Simulation summary

Formula & Symmetry & System & Theory & Remark & Result & measured \\
\hline
manganese iron cobalt germanide Mn$_4$Fe$_3$Co$_8$Ge & Pm-3m & - & DFT-r2SCAN & - & volumetric mass density 8.40 g/cm3; E$_{hull}$ (compound itself excluded from the hull) 24 meV atom⁻¹; E$_{coh}$ 4.49 eV atom⁻¹; electronic DOS g(E$_F$) 0.34 per eV per atom & - \\
europium iron garnet & Ia-3d & - & DFT (LDA) & - & bulk elastic modulus 138 GPa & bulk modulus 155 GPa (garnet, single crystal, 298 K, from single-crystal stiffnesses) \\
CrSbTe$_4$ & C2/m & - & r2SCAN+rVV10 & - & formation energy per atom -0.20 eV atom⁻¹ & - \\
Fe-Co compound Fe$_4$Co$_5$ & I4/mmm & - & r2SCAN, with independent particles & - & k (film, λ = 193 nm) 1.54; Re(ñ) of the film at 193 nm 1.05; thickness giving an optical density (OD) of 3 at a wavelength of 193 nm 73 nm & - \\
Hf-Cr-Sn compound HfCrSn$_2$ & Immm & - & DFT-r2SCAN & - & mean atomic volume 20.4 Å^3/atom & - \\
Ni4Rh7Ir & P-1 & - & DFT-r2SCAN & - & DOS at the Fermi level (SOC included) 1.23 per eV per atom; cohesive energy with SOC 5.09 eV atom⁻¹ & - \\
tetraindium tritelluride & Pnnm & - & r2SCAN+rVV10 & - & m$_e$* 0.19 m_0 & - \\
Co-Rh-Ir compound CoRh$_2$Ir & I-4m2 & - & DFT-r2SCAN & - & Co 3d orbital occupancy per atom 7.6; occupied Co 3d band centre relative to E$_F$ -2.91 eV; Rh 4d orbital occupancy per atom 8.2; occupied Rh 4d band centre relative to E$_F$ -3.17 eV; Ir 5d orbital occupancy per atom 7.9; occupied Ir 5d band centre relative to E$_F$ -3.47 eV & - \\
Mn-Fe-Ga compound MnFe$_6$Ga$_6$ & Immm & - & DFT-r2SCAN & - & D(E$_F$) 0.33 per eV per atom & - \\
Ca2Pt4InGe3 & P-4m2 & - & DFT-r2SCAN & - & mean Ca Bader volume 13.7 Å^3; mean Pt Bader volume 24.8 Å^3; mean In Bader volume 17.9 Å^3; mean Ge Bader volume 16.7 Å^3 & - \\
Ti3MoSi2 & Fmm2 & - & DFT-PBEsol & - & bulk elastic modulus 175 GPa & - \\
lead cerium manganese oxide Pb$_2$CeMnO$_6$ & C2/m & - & r2SCAN+U & - & V$_{zz}$(Pb) 4.88 ×10²¹ V/m²; quadrupole asymmetry parameter for lead 0.80; V$_{zz}$(Mn) -1.05 ×10²¹ V/m²; quadrupole asymmetry parameter for manganese 0.09; Mn quadrupolar coupling constant C$_Q$ (absolute value) 8.40 MHz; highest pure quadrupole resonance frequency of manganese 2.52 MHz & - \\
vertical Ca(OH)$_2$/GaSe heterostructure of monolayers & - & - & r2SCAN+rVV10 with HSE06 band edges & - & conduction band discontinuity ΔE$_c$ (positive if higher in Ca(OH)$_2$) 2.36 eV & - \\
ilmenite nickel(II) titanate & - & - & DFT-r2SCAN & - & cohesive energy 6.03 eV atom⁻¹ & - \\
In2CuGa3O6 & C2/m & - & N12 & - & calculated VBM–CBM gap 0.00 eV & - \\
bismuth copper zirconium sulfide BiCuZrS$_4$ & Imma & electrons & r2SCAN + SOC & The undoped crystal's own electrons and holes change the coefficient by 10 μV/K or more up to 10¹⁸ per cm³ at 600 K and up to 10¹⁹ at 900 K, and the second set's often at heavier doping and lower temperature too. Those values hang on the gap, and on giving electrons and holes the same relaxation time. r2SCAN usually makes a gap too narrow. HSE06 gives these bands a gap of 0.87 eV & 900 K Seebeck coefficient when doped to 1e+18 carriers per cubic centimeter -126 μV K⁻¹; 900 K Seebeck coefficient when doped to 1e+19 carriers per cubic centimeter -233 μV K⁻¹; 900 K Seebeck coefficient when doped to 1e+20 carriers per cubic centimeter -204 μV K⁻¹; 900 K Seebeck coefficient when doped to 1e+21 carriers per cubic centimeter -68 μV K⁻¹ & - \\